| Formula | Space group | Functional | Result | measured |
|---|---|---|---|---|
| Pd2ZrGa | Fm-3m | r2SCAN meta-GGA | distance to the convex hull 52 meV per atom; cohesive energy per atom 4.93 eV/atom; DOS(E_F) 0.65 per eV per atom; band-structure Sommerfeld coefficient γ_band 6.08 mJ/(mol K²); calculated density 9.42 g cm⁻³ | - |
| Ti₅Ga₂Sb | I4/mcm, #140 | r2SCAN meta-GGA | distance to the convex hull 51 meV per atom; cohesive energy per atom 4.47 eV/atom; DOS(E_F) 0.78 per eV per atom; band-structure Sommerfeld coefficient γ_band 14.72 mJ/(mol K²); calculated density 6.04 g cm⁻³; formation energy with SOC -0.511 eV/atom | - |
| Sr₂Pd₅Si₄ | Cmce, #64 | r2SCAN meta-GGA | distance to the convex hull 0.0 meV per atom; cohesive energy per atom 4.67 eV/atom; DOS(E_F) 0.37 per eV per atom; band-structure Sommerfeld coefficient γ_band 9.7 mJ/(mol K²); calculated density 6.55 g cm⁻³ | - |
| Pd₅Cu₄In | P4/mmm, #123 | r2SCAN meta-GGA | distance to the convex hull 33 meV per atom; cohesive energy per atom 4.08 eV/atom; DOS(E_F) 0.25 per eV per atom; band-structure Sommerfeld coefficient γ_band 5.8 mJ/(mol K²); calculated density 10.68 g cm⁻³ | - |
| Ba₈PdBi₅ | I-4, #82 | r2SCAN+rVV10 | distance to the convex hull 61 meV per atom; cohesive energy per atom 3.56 eV/atom; DOS(E_F) 0.77 per eV per atom; band-structure Sommerfeld coefficient γ_band 25.5 mJ/(mol K²); calculated density 6.49 g cm⁻³; formation energy with SOC -1.070 eV/atom | - |
| MoRh₆In | P4/mmm, #123 | r2SCAN meta-GGA | distance to the convex hull 0.0 meV per atom; cohesive energy per atom 5.35 eV/atom; DOS(E_F) 0.67 per eV per atom; band-structure Sommerfeld coefficient γ_band 12.64 mJ/(mol K²); calculated density 11.81 g cm⁻³ | - |
| Pa2CTe2 | C2/m | r2SCAN meta-GGA | distance to the convex hull 0.0 meV per atom; cohesive energy per atom 5.93 eV/atom; DOS(E_F) 0.32 per eV per atom; band-structure Sommerfeld coefficient γ_band 3.80 mJ/(mol K²); calculated density 9.60 g cm⁻³; formation energy with SOC -0.962 eV/atom | - |
| SrAgSn₃ | I4mm, #107 | r2SCAN meta-GGA | distance to the convex hull 42 meV per atom; cohesive energy per atom 3.22 eV/atom; DOS(E_F) 0.26 per eV per atom; band-structure Sommerfeld coefficient γ_band 3.10 mJ/(mol K²); calculated density 6.51 g cm⁻³; formation energy with SOC -0.329 eV/atom | - |
| Pd₂CuBi | P4/mmm, #123 | r2SCAN meta-GGA | distance to the convex hull 135 meV per atom; cohesive energy per atom 3.68 eV/atom; DOS(E_F) 0.33 per eV per atom; band-structure Sommerfeld coefficient γ_band 3.08 mJ/(mol K²); calculated density 11.83 g cm⁻³; formation energy with SOC -0.037 eV/atom | - |
| hexagonal BaVS₃ | P6₃/mmc, #194 | r2SCAN meta-GGA | distance to the convex hull 44 meV per atom; cohesive energy per atom 4.75 eV/atom; DOS(E_F) 0.43 per eV per atom; band-structure Sommerfeld coefficient γ_band 5.05 mJ/(mol K²); calculated density 4.21 g cm⁻³ | density = 4.28 g/cm³ (hexagonal, X-ray diffraction) |
| Lu₂Fe₃Si₅ | P4/mnc, #128 | r2SCAN meta-GGA | distance to the convex hull 0.0 meV per atom; cohesive energy per atom 5.15 eV/atom; DOS(E_F) 0.32 per eV per atom; band-structure Sommerfeld coefficient γ_band 7.6 mJ/(mol K²); calculated density 7.83 g cm⁻³ | - |
| MgRhSn4 | I4/mcm | r2SCAN meta-GGA | distance to the convex hull 59 meV per atom; cohesive energy per atom 3.58 eV/atom; DOS(E_F) 0.45 per eV per atom; band-structure Sommerfeld coefficient γ_band 6.36 mJ/(mol K²); calculated density 7.46 g cm⁻³; formation energy with SOC -0.206 eV/atom | - |
| La₅U₂S₁₂ | C2/m, #12 | r2SCAN+rVV10 | distance to the convex hull 97 meV per atom; cohesive energy per atom 5.89 eV/atom; DOS(E_F) 0.08 per eV per atom; band-structure Sommerfeld coefficient γ_band 3.4 mJ/(mol K²); calculated density 4.94 g cm⁻³; formation energy with SOC -2.213 eV/atom | - |
| Mg₂PdAl₃ | P6₃/mmc, #194 | r2SCAN meta-GGA | distance to the convex hull 0.0 meV per atom; cohesive energy per atom 3.46 eV/atom; DOS(E_F) 0.26 per eV per atom; band-structure Sommerfeld coefficient γ_band 3.60 mJ/(mol K²); calculated density 3.83 g cm⁻³ | - |
| Cu₃Si | P6₃/mmc, #194 | r2SCAN meta-GGA | distance to the convex hull 24 meV per atom; cohesive energy per atom 4.14 eV/atom; DOS(E_F) 0.25 per eV per atom; band-structure Sommerfeld coefficient γ_band 2.36 mJ/(mol K²); calculated density 7.80 g cm⁻³ | - |
| Y₂Pd₄ZnGa₃ | P-4m2, #115 | r2SCAN meta-GGA | distance to the convex hull 27 meV per atom; cohesive energy per atom 4.27 eV/atom; DOS(E_F) 0.50 per eV per atom; band-structure Sommerfeld coefficient γ_band 11.9 mJ/(mol K²); calculated density 8.03 g cm⁻³ | - |